Simulation summary

[r2SCAN+U+rVV10] cesium iron chloride (CsFeCl4) (Pnma): Cs 5p orbital occupancy per atom = 6.0, cesium 5p band centre (filled states only, valence band top at zero) = -5.81 eV, Fe 3d orbital occupancy per atom = 5.8, iron 3d band centre (filled states only, valence band top at zero) = -5.09 eV, Cl 3p orbital occupancy per atom = 5.6, chlorine 3p band centre (filled states only, valence band top at zero) = -1.30 eV
[r2SCAN with HSE06 band edges] Dy2OS2 (P21/c), N at the O position (NO): number of unpaired spins in charge state +3 = 0.00, number of unpaired spins in charge state +2 = 1, number of unpaired spins in charge state +1 = 0.00, number of unpaired spins in charge state -1 = 0.00
[DFT (r2SCAN)] La-Cu-Sn compound La8CuSn2 (C2/m): reflectivity at 450 nm = 53 %, reflectivity at 550 nm = 57 %, reflectivity at 633 nm = 58 %, reflectivity at 650 nm = 59 %
[hybrid DFT (HSE06)] SrLa2P (R3m), (11-20) surface, 8.1 Å film: DOS near EF (about ±0.2 eV) = 1.047 states/eV per atom